Simulation summary

## InGa3BP5 in R3m, -1.5% biaxial strain in the (11-20) plane
GFN1-xTB (tight binding) results
cell volume per atom: 20.6 Å^3/atom